First-principles data

## Tm3Os in Pnma, (001) surface, ending in Os over Tm
DFT (r2SCAN) results
change in distance of the outermost Os atoms from the slab midplane on relaxation: -0.66 Å

## Pt$_2$RuSc$_3$ in P$\bar{3}$m1
DFT (r2SCAN) results
Re(ε) at 633 nm: -4.0
imaginary part of the relative permittivity at 633 nm: 8.7

## ZnCu$_2$SiSe$_4$ in I$\bar{4}$2m
DFT (r2SCAN) results
lowest zone-center optical phonon frequency (negative if imaginary): 64.47 1/cm

## R-3m B(01-12) on C2/c LiTa3O8(010)
r2SCAN+rVV10 results
separation work: 2.40 J/m^2
shortest film–substrate distance: 1.42 Å
interface dipole barrier: -0.01 eV